First-principles data

When Cr<sub>2</sub>CuO<sub>14</sub>P<sub>4</sub> (P2<sub>1</sub>/c, #14) is calculated with r2SCAN+U, the elastic stiffness constant C<sub>44</sub> is 41.6 GPa, the elastic stiffness constant C<sub>55</sub> is 47.3 GPa, the elastic stiffness constant C<sub>66</sub> is 74.1 GPa, the elastic stiffness constant C<sub>15</sub> is -19.2 GPa, the elastic stiffness constant C<sub>25</sub> is -3.7 GPa and the elastic stiffness constant C<sub>35</sub> is -15.3 GPa.
When Sc2PdB6 (Pbam) is calculated with DFT (r2SCAN), the elastic stiffness constant C<sub>44</sub> is 122 GPa, the elastic stiffness constant C<sub>55</sub> is 111 GPa and the elastic stiffness constant C<sub>66</sub> is 191 GPa.
We ran DFT (r2SCAN) on PtSn<sub>3</sub>Sr (I4mm, #107) and found that its elastic stiffness constant C<sub>11</sub> is 98.1 GPa, its elastic stiffness constant C<sub>12</sub> is 51.3 GPa, its elastic stiffness constant C<sub>13</sub> is 58.0 GPa, its elastic stiffness constant C<sub>33</sub> is 103 GPa, its elastic stiffness constant C<sub>44</sub> is 21.4 GPa and its elastic stiffness constant C<sub>66</sub> is 25.0 GPa.
When CrNbS<sub>5</sub> (P2<sub>1</sub>/m, #11) is calculated with r2SCAN+rVV10, the elastic stiffness constant C<sub>44</sub> is 28.4 GPa, the elastic stiffness constant C<sub>55</sub> is 20.9 GPa, the elastic stiffness constant C<sub>66</sub> is 29.7 GPa, the elastic stiffness constant C<sub>15</sub> is -12.5 GPa, the elastic stiffness constant C<sub>25</sub> is -2.6 GPa and the elastic stiffness constant C<sub>35</sub> is -8.7 GPa.
We ran DFT (r2SCAN) on GaRhY<sub>2</sub> (P2<sub>1</sub>/m, #11) and found that its elastic stiffness constant C<sub>11</sub> is 106 GPa, its elastic stiffness constant C<sub>12</sub> is 77.3 GPa, its elastic stiffness constant C<sub>13</sub> is 68.5 GPa, its elastic stiffness constant C<sub>22</sub> is 102 GPa, its elastic stiffness constant C<sub>23</sub> is 77.1 GPa and its elastic stiffness constant C<sub>33</sub> is 81.3 GPa.
We ran DFT (r2SCAN) on SSc<sub>6</sub>Se<sub>5</sub> (C2/m, #12) and found that its elastic stiffness constant C<sub>44</sub> is 62.6 GPa, its elastic stiffness constant C<sub>55</sub> is 62.8 GPa, its elastic stiffness constant C<sub>66</sub> is 48.7 GPa, its elastic stiffness constant C<sub>15</sub> is -13.7 GPa, its elastic stiffness constant C<sub>25</sub> is 13.6 GPa and its elastic stiffness constant C<sub>35</sub> is 0.9 GPa.
We ran r2SCAN+rVV10 on Y4Te3Se2S2 (C2/m) and found that its elastic stiffness constant C<sub>46</sub> is 12.6 GPa.
We ran DFT (r2SCAN) on AuAlS2 (R-3m) and found that its elastic stiffness constant C<sub>11</sub> is 123 GPa, its elastic stiffness constant C<sub>12</sub> is 38.7 GPa, its elastic stiffness constant C<sub>13</sub> is 51.5 GPa, its elastic stiffness constant C<sub>33</sub> is 349 GPa, its elastic stiffness constant C<sub>44</sub> is 13.3 GPa and its elastic stiffness constant C<sub>14</sub> is 7.5 GPa.
When post-perovskite Fe2O3 (Cmcm) is calculated with r2SCAN+U (remark: elastically unstable), the elastic stiffness constant C<sub>11</sub> is 490 GPa, the elastic stiffness constant C<sub>12</sub> is 115 GPa, the elastic stiffness constant C<sub>13</sub> is 122 GPa, the elastic stiffness constant C<sub>22</sub> is 372 GPa, the elastic stiffness constant C<sub>23</sub> is 136 GPa and the elastic stiffness constant C<sub>33</sub> is 235 GPa.
We ran DFT (r2SCAN) on CrSe<sub>6</sub>Ti<sub>3</sub> (R-3, #148) and found that its elastic stiffness constant C<sub>15</sub> is -4.4 GPa.
We ran DFT (r2SCAN) on GeTaTi (P-62m, #189) and found that its elastic stiffness constant C<sub>11</sub> is 291 GPa, its elastic stiffness constant C<sub>12</sub> is 116 GPa, its elastic stiffness constant C<sub>13</sub> is 138 GPa, its elastic stiffness constant C<sub>33</sub> is 257 GPa and its elastic stiffness constant C<sub>44</sub> is 108 GPa.
When AgNbO<sub>8</sub>P<sub>2</sub> (C2/m, #12) is calculated with DFT (r2SCAN) (remark: elastically unstable), the elastic stiffness constant C<sub>11</sub> is 101 GPa, the elastic stiffness constant C<sub>12</sub> is 52.9 GPa, the elastic stiffness constant C<sub>13</sub> is 25.5 GPa, the elastic stiffness constant C<sub>22</sub> is 166 GPa, the elastic stiffness constant C<sub>23</sub> is 26.0 GPa and the elastic stiffness constant C<sub>33</sub> is 40.0 GPa.
We ran DFT (r2SCAN) on CrCuGa<sub>2</sub>Ir<sub>4</sub> (P4/mmm, #123) and found that its elastic stiffness constant C<sub>11</sub> is 424 GPa, its elastic stiffness constant C<sub>12</sub> is 129 GPa, its elastic stiffness constant C<sub>13</sub> is 214 GPa, its elastic stiffness constant C<sub>33</sub> is 335 GPa, its elastic stiffness constant C<sub>44</sub> is 147 GPa and its elastic stiffness constant C<sub>66</sub> is 64.9 GPa.
We ran r2SCAN+rVV10 on Sb<sub>2</sub>Sn<sub>2</sub>Sr (R-3m, #166) and found that its elastic stiffness constant C<sub>11</sub> is 88.7 GPa, its elastic stiffness constant C<sub>12</sub> is 21.6 GPa, its elastic stiffness constant C<sub>13</sub> is 24.7 GPa, its elastic stiffness constant C<sub>33</sub> is 54.6 GPa, its elastic stiffness constant C<sub>44</sub> is 37.3 GPa and its elastic stiffness constant C<sub>14</sub> is -16.3 GPa.
When Au<sub>3</sub>CaMg<sub>2</sub> (P4/mmm, #123) is calculated with DFT (r2SCAN), the elastic stiffness constant C<sub>11</sub> is 96.4 GPa, the elastic stiffness constant C<sub>12</sub> is 62.1 GPa, the elastic stiffness constant C<sub>13</sub> is 62.3 GPa, the elastic stiffness constant C<sub>33</sub> is 133 GPa, the elastic stiffness constant C<sub>44</sub> is 37.0 GPa and the elastic stiffness constant C<sub>66</sub> is 46.3 GPa.
When CuBr<sub>2</sub>·4H<sub>2</sub>O (P2<sub>1</sub>/c, #14) is calculated with r2SCAN+rVV10, the elastic stiffness constant C<sub>46</sub> is -3.1 GPa.